Crystal; Symmetry; Case; Method; Remark; Result
SmTiGe; P4/nmm, no. 129; -; r²SCAN; 4f moments left out; "log moment slope with log volume 0.42; hydrostatic bulk modulus 84.2 GPa"
Ca8Bi5As; I-4, no. 82; -; r2SCAN+rVV10; -; "elastic constant (C11) 79.0 GPa; elastic constant (C12) 18.8 GPa; elastic constant (C13) 23.6 GPa; elastic constant (C33) 70.0 GPa; elastic constant (C44) 12.2 GPa; elastic constant (C66) 18.1 GPa"
bixbyite-type promethium oxide; -; -; r²SCAN; -; "rms displacement along one axis at 298 K (Pm) 0.066 Å; rms displacement along one axis at 298 K (O) 0.079 Å"
Dy3InS6(010) surface; Pnnm, no. 58; top layer half a plane of In, then S; r²SCAN; 4f levels left out; "filled surface states above valence top 0.46 eV; tensile surface stress averaged over directions -0.5 N/m"
LiTiRhSi; F-43m, no. 216; -; PET-OMAD-S (machine-learned potential); -; "lowest optical phonon at the zone centre (negative if imaginary) 225.3 cm⁻¹; mean lattice thermal conductivity at 300 K 13.64 W/(m K); mean lattice thermal conductivity at 300 K with a single isotope of each element 13.91 W/(m K)"
GaVO4; Cmcm; at 300 K; r²SCAN; -; "median free path (heat carriers) 55 nm; median speed (heat carriers) 3.5 km/s; median lifetime (heat carriers) 13 ps"
Ca10Bi4O3; I4/mmm; -; r2SCAN+rVV10; -; "unscreened plasma energy of free electrons 2.12 eV; least unscreened plasma energy over polarisations 0.70 eV; lowest plasmon 8.69 eV; sunlight absorbed by an opaque piece 69 %; daylight through a 10 nm film 75 %; width of hyperbolic range 0.00 eV"
Mg2SCl2; R-3m, no. 166; -; r2SCAN+D4; -; formation energy -2.0 eV/atom
TiRu (111) (Pm-3m) deposited on AlGa3N4 (010) (Cm) [wurtzite (11-20)]; -; -; r2SCAN+rVV10; -; "shortest distance across 1.90 Å; interface dipole -0.88 eV"
LuCuO2; R-3m, no. 166; -; r²SCAN; -; electron effective mass 0.68 m_e
Li2MgCdAs2; P-4m2, no. 115; -; r²SCAN; -; "energy above hull 2 meV/atom; cohesive energy 2.69 eV/atom; density 4.15 g/cm³"
Ge2SeS; P21/m; at 600 K; r2SCAN+rVV10; -; "median speed (heat carriers along the best direction) 1.7 km/s; median lifetime (heat carriers along the best direction) 4.9 ps"
K2CeO3; C2/m, no. 12; -; r²SCAN; -; bulk modulus 66 GPa
Cu interstitial at the interface between Si0.75Ge0.25 and the Si(110) substrate; -; incorporated dose: 1.19x10^14 at/cm2; r²SCAN; the alloy is an ordered stand-in; "segregation energy (from the interior of Si) -0.02 eV; segregation energy (from the interior of Si0.75Ge0.25) -0.08 eV; partition energy (inside Si0.75Ge0.25 less inside Si) 0.07 eV"
InWO4; C2/c, no. 15; treated as non-magnetic; r²SCAN; -; "density 7.82 g/cm³; cohesive energy 5.67 eV/atom"
LaY2Ni; Cmcm, no. 63; -; r²SCAN; -; "nearest neighbours (Y–Ni) 2.81 Å; nearest neighbours (La–Ni) 2.86 Å"